Simulation summary

According to HSE06+D3, ScI₃ (No. 148) (+3% (0001) biaxial strain) has a calculated Eg of 3.30 eV. According to HSE06, La₂RhCuC (No. 123) (lattice parameters set to La₂RhAuC values) has a calculated Eg of 0.00 eV. According to HSE06, MgSiSe₃ (No. 148) has a calculated Eg of 1.56 eV. At the HSE12s level, ZrTi₄C₅ (No. 87) (lattice parameters set to TaTi₄C₅ values) shows a calculated Eg of 0.00 eV. At the evGW0@r2SCAN level, Cd₂GeO₄ (No. 121) shows a calculated Eg of 3.47 eV. Measurements on Cd2GeO4 (amorphous) find an optical gap of 3.4 eV. According to PBEsol, PdAu₂Zn₂(101̄1) (No. 166) (10.8 Å thick layer) has a calculated Eg of 0.00 eV. At the HSE06 level, CsHg₂F₈ (No. 71) shows a calculated Eg of 0.00 eV. According to HISS, Cd2SnO4 (Pbam) (on the r2SCAN structure) has a calculated Eg of 3.00 eV. At the HLE16 level, LuAsO₄ (No. 141) shows a calculated Eg of 4.36 eV. According to HSE06, Cu₁₇Mg₇O₂₄ (No. 25) has a calculated Eg of 2.78 eV. At the r²SCAN level, In₉Ga₂Sn (No. 123) shows a calculated Eg of 0.00 eV. According to r²SCAN, MnZnGa₄O₈ (No. 216) (under biaxial strain of +2% in the (111) plane, other dimensions fixed) has a calculated Eg of 1.17 eV. At the HSE06 level, Ta2V3Cu (R-3m) shows a calculated Eg of 0.00 eV. According to r²SCAN, LiCd2GaS4 (I-42m) (-1.5% biaxial strain in the (001) plane) has a calculated Eg of 2.48 eV. According to r²SCAN, Ta₃AuC₂ (No. 194) has a calculated Eg of 0.00 eV. At the HSE06 level, YAuO3 (Pbcm) shows a calculated Eg of 3.77 eV. At the HSE06 level, tetragonal SrHfO3 (I4/mcm) (+3% biaxial strain in the (100) plane) shows a calculated Eg of 5.34 eV. As measured, unstrained SrHfO3 (cubic perovskite, Pm-3m) has a band gap of 6.1 eV. According to BEEF-vdW, Ta₅NbC₄ (No. 83) (under an applied pressure of 6 GPa) has a calculated Eg of 0.00 eV. According to HSE06, MnV4Se8 (F-43m) has a calculated Eg of 1.04 eV. According to r²SCAN, Hf₃Cu₄ (No. 139) has a calculated Eg of 0.00 eV. At the HSE06 level, LaPtBi (No. 186) shows a calculated Eg of 0.00 eV. At the HSE06 level, PuBr3 (C2/m) shows a calculated Eg of 2.84 eV. According to r2SCAN+rVV10, Sr2IrCu (R3m) has a calculated Eg of 0.00 eV. According to HISS, CuMnBiSe₃ (No. 11) (remark: not the ground state) has a calculated Eg of 1.00 eV. At the HSE06 level, Rb₂SrPbCl₆ (No. 14) shows a calculated Eg of 5.41 eV. At the LAK level, SrBaAs (I4/mmm) shows a calculated Eg of 0.00 eV. According to HSE06, the (100) surface of Ca2Pd3 (P4/mbm) (10.5 Å film) has a calculated Eg of 0.00 eV. At the r2SCAN+U level, CuF₂ (No. 61) shows a calculated Eg of 3.12 eV. According to HSE06, RaFe₂F₇ (No. 2) has a calculated Eg of 1.16 eV. At the HSE06 level, CuNiMnO₄ (No. 74) shows a calculated Eg of 1.16 eV. According to HSE06, Eu2GeB2O8 (Pbcn) has a calculated Eg of 3.14 eV. At the HSE12 level, MoSi (No. 63) shows a calculated Eg of 0.00 eV.